1. BaHgSe2 (Pca21): r2SCAN+rVV10 magnetic moment 0.00 μB per formula unit
2. Cd$_2$Sn$_2$Sb$_3$P (C2): r2SCAN+rVV10 net magnetic moment 0.00 μB per formula unit
3. NaLi$_5$Ga$_7$AlSb$_2$Te$_{12}$ (P1): DFT (r2SCAN) total spin moment 0.00 μB/formula unit
4. K$_2$Tl$_2$V$_2$O$_7$ (C2/m): r2SCAN+U magnetic moment 0.00 μB/formula unit
5. VMo$_2$TaSe$_8$ (P3m1): hybrid DFT (HSE06) (remark: another spin order may be lower) net magnetic moment 1.00 μB per formula unit
6. Np$_2$Pt$_2$In (P4/mbm): DFT-PBEsol (remark: not the ground state) net magnetic moment per formula unit 7.36 μB
7. FePdNi$_6$ (P-6m2): DFT-PBEsol total spin moment per formula unit 7.00 μB
8. PbNi2Br6 (P-31m): DFT (LDA) (remark: another spin order may be lower) total spin moment 4.00 μB per formula unit
9. Tl$_2$O (R-3m): r2SCAN+rVV10 magnetic moment 0.00 μB per formula unit
10. Mn4CoNiAl2 (P-4m2): SOGGA (remark: doubtful; another spin order may be lower) magnetic moment per formula unit 3.66 μB
11. CoPt$_2$Cu (Pmmm): DFT (LDA) magnetic moment per formula unit 2.59 μB
12. Y$_2$Cu$_3$O$_6$ (C2/m): DFT (r2SCAN) total magnetic moment per formula unit 0.00 μB
13. Ti5C2S (C2/m): DFT (r2SCAN) total magnetic moment 0.00 μB per formula unit
14. LiTiAs (P63/mmc): DFT (r2SCAN) net moment 1.5 μB per formula unit
15. Pt$_4$BiAs$_4$P$_2$ (Cc): DFT (r2SCAN) net moment per formula unit 0.00 μB
16. Ba3YN3 (Cm): DFT (r2SCAN) net moment per formula unit 0.00 μB